Simulation summary

formula	space group	theory	remark	energy of mixing from CdSe and CdS in the P63mc structure [meV/atom]
Cd4Se3S	Cm	PBE	doubtful: it includes the strain energy of another functional's geometry	5.032